Simulation summary

FeCrNb2 [Fm-3m] | r²SCAN | absorption cross section per unit volume of a small sphere in water from 400 to 700 nm 9.0 μm²/μm³ | absorption cross section per unit volume of a small sphere in water from 700 to 1350 nm 2.7 μm²/μm³
B2 AuEr | r²SCAN | absorption cross section per unit volume of a small sphere in water from 400 to 700 nm 32 μm²/μm³ | absorption cross section per unit volume of a small sphere in water from 700 to 1350 nm 4.1 μm²/μm³
chromium arsenide (CrAs) [P6_3/mmc] | r²SCAN | absorption cross section per unit volume of a small sphere in water from 400 to 700 nm 10 μm²/μm³ | absorption cross section per unit volume of a small sphere in water from 700 to 1350 nm 6.4 μm²/μm³
scandium monoxide (ScO) [R-3m] | r²SCAN | absorption cross section per unit volume of a small sphere in water from 400 to 700 nm 39 μm²/μm³ | absorption cross section per unit volume of a small sphere in water from 700 to 1350 nm 7.4 μm²/μm³
Al12RhY4 [Im-3m] | r²SCAN | absorption cross section per unit volume of a small sphere in water from 400 to 700 nm 12 μm²/μm³ | absorption cross section per unit volume of a small sphere in water from 700 to 1350 nm 4.8 μm²/μm³
PtRu5 [Amm2] | r²SCAN | absorption cross section per unit volume of a small sphere in water from 400 to 700 nm 5.9 μm²/μm³ | absorption cross section per unit volume of a small sphere in water from 700 to 1350 nm 2.3 μm²/μm³
GaIrGe [F-43m] | r²SCAN | absorption cross section per unit volume of a small sphere in water from 400 to 700 nm 21 μm²/μm³ | absorption cross section per unit volume of a small sphere in water from 700 to 1350 nm 3.3 μm²/μm³
AlIrFeTa [F-43m] | r²SCAN | absorption cross section per unit volume of a small sphere in water from 400 to 700 nm 7.8 μm²/μm³ | absorption cross section per unit volume of a small sphere in water from 700 to 1350 nm 4.6 μm²/μm³
Y3AlGe3 [Cmcm] | r²SCAN | absorption cross section per unit volume of a small sphere in water from 400 to 700 nm 13 μm²/μm³ | absorption cross section per unit volume of a small sphere in water from 700 to 1350 nm 5.0 μm²/μm³
SrIrCu2 [R-3m] | r²SCAN | absorption cross section per unit volume of a small sphere in water from 400 to 700 nm 14 μm²/μm³ | absorption cross section per unit volume of a small sphere in water from 700 to 1350 nm 4.8 μm²/μm³
La3YSb2 [Immm] | r2SCAN+rVV10 | absorption cross section per unit volume of a small sphere in water from 400 to 700 nm 18 μm²/μm³ | absorption cross section per unit volume of a small sphere in water from 700 to 1350 nm 8.2 μm²/μm³
RuCo3 [P6_3/mmc] | r²SCAN | absorption cross section per unit volume of a small sphere in water from 400 to 700 nm 8.3 μm²/μm³ | absorption cross section per unit volume of a small sphere in water from 700 to 1350 nm 3.2 μm²/μm³
SrPdP [P213] | r²SCAN | absorption cross section per unit volume of a small sphere in water from 400 to 700 nm 17 μm²/μm³ | absorption cross section per unit volume of a small sphere in water from 700 to 1350 nm 10 μm²/μm³
CdCoY2C [P4/mmm] | r²SCAN | absorption cross section per unit volume of a small sphere in water from 400 to 700 nm 16 μm²/μm³ | absorption cross section per unit volume of a small sphere in water from 700 to 1350 nm 7.9 μm²/μm³
NiFeTi2 [P4/mmm] | r²SCAN | absorption cross section per unit volume of a small sphere in water from 400 to 700 nm 11 μm²/μm³ | absorption cross section per unit volume of a small sphere in water from 700 to 1350 nm 6.4 μm²/μm³
Al3ScTh2 [P6_3/mmc] | r²SCAN | absorption cross section per unit volume of a small sphere in water from 400 to 700 nm 10 μm²/μm³ | absorption cross section per unit volume of a small sphere in water from 700 to 1350 nm 3.2 μm²/μm³
Bi4Pd3La3 [I-43d] | r2SCAN+rVV10 | absorption cross section per unit volume of a small sphere in water from 400 to 700 nm 12 μm²/μm³ | absorption cross section per unit volume of a small sphere in water from 700 to 1350 nm 7.7 μm²/μm³
Ga7Zn3 [C2/m] | r²SCAN | absorption cross section per unit volume of a small sphere in water from 400 to 700 nm 4.1 μm²/μm³ | absorption cross section per unit volume of a small sphere in water from 700 to 1350 nm 1.1 μm²/μm³
Co9WTa2 [P4/mmm] | r²SCAN | absorption cross section per unit volume of a small sphere in water from 400 to 700 nm 6.4 μm²/μm³ | absorption cross section per unit volume of a small sphere in water from 700 to 1350 nm 2.1 μm²/μm³
AlPdMg2 [P6_3/mmc] | r²SCAN | absorption cross section per unit volume of a small sphere in water from 400 to 700 nm 18 μm²/μm³ | absorption cross section per unit volume of a small sphere in water from 700 to 1350 nm 4.5 μm²/μm³
Ga2Pd2YCa [P-3m1] | r²SCAN | absorption cross section per unit volume of a small sphere in water from 400 to 700 nm 35 μm²/μm³ | absorption cross section per unit volume of a small sphere in water from 700 to 1350 nm 5.2 μm²/μm³
Ga3Ni4La2Ge [P-4m2] | r²SCAN | absorption cross section per unit volume of a small sphere in water from 400 to 700 nm 22 μm²/μm³ | absorption cross section per unit volume of a small sphere in water from 700 to 1350 nm 5.8 μm²/μm³
tantalum digermanide (TaGe2) [I4/mmm] | r²SCAN | absorption cross section per unit volume of a small sphere in water from 400 to 700 nm 9.2 μm²/μm³ | absorption cross section per unit volume of a small sphere in water from 700 to 1350 nm 4.5 μm²/μm³
RhLaCaGe2 [C2/m] | r²SCAN | absorption cross section per unit volume of a small sphere in water from 400 to 700 nm 18 μm²/μm³ | absorption cross section per unit volume of a small sphere in water from 700 to 1350 nm 6.8 μm²/μm³
Zn3Ag4CaSr2 [P-4m2] | r²SCAN | absorption cross section per unit volume of a small sphere in water from 400 to 700 nm 28 μm²/μm³ | absorption cross section per unit volume of a small sphere in water from 700 to 1350 nm 3.9 μm²/μm³
Fe3Mn2Ge [I4_1/amd] | r²SCAN | absorption cross section per unit volume of a small sphere in water from 400 to 700 nm 13 μm²/μm³ | absorption cross section per unit volume of a small sphere in water from 700 to 1350 nm 3.4 μm²/μm³
Zn3CuSc [P2_1/m] | r²SCAN | absorption cross section per unit volume of a small sphere in water from 400 to 700 nm 16 μm²/μm³ | absorption cross section per unit volume of a small sphere in water from 700 to 1350 nm 4.6 μm²/μm³
Ga3PtCa3 [C2/m] | r²SCAN | absorption cross section per unit volume of a small sphere in water from 400 to 700 nm 28 μm²/μm³ | absorption cross section per unit volume of a small sphere in water from 700 to 1350 nm 6.3 μm²/μm³
PtAu5 [Cmmm] | r²SCAN | absorption cross section per unit volume of a small sphere in water from 400 to 700 nm 22 μm²/μm³ | absorption cross section per unit volume of a small sphere in water from 700 to 1350 nm 4.7 μm²/μm³
Al2IrCo [P4/mmm] | r²SCAN | absorption cross section per unit volume of a small sphere in water from 400 to 700 nm 16 μm²/μm³ | absorption cross section per unit volume of a small sphere in water from 700 to 1350 nm 7.0 μm²/μm³
In3Zn4Sr2Ge [P-4m2] | r²SCAN | absorption cross section per unit volume of a small sphere in water from 400 to 700 nm 16 μm²/μm³ | absorption cross section per unit volume of a small sphere in water from 700 to 1350 nm 6.6 μm²/μm³
TiRh4Zn2Ge [P4/mmm] | r²SCAN | absorption cross section per unit volume of a small sphere in water from 400 to 700 nm 8.9 μm²/μm³ | absorption cross section per unit volume of a small sphere in water from 700 to 1350 nm 4.4 μm²/μm³